Computed values

Task: estimate the PBEsol+DMFT result for La4CuO7 (C2/m).
Answer: electronic specific heat coefficient Cel/T 2.51 mJ/(mol K²)